{"formula": "CaZrZn2", "sg": "P4/mmm", "xc": "r²SCAN", "B0 [GPa]": 66}
{"formula": "wurtzite-derived Mg2SbN3", "sg": "Cmc21", "xc": "r²SCAN", "B0 [GPa]": 125}
{"formula": "Pd3S", "sg": "Cmcm, No. 63", "xc": "PBEsol", "B0 [GPa]": 141}
{"formula": "Nd3Ta2N6", "sg": "I4/mmm, No. 139", "case": "spin-paired calculation", "xc": "r²SCAN", "B0 [GPa]": 182}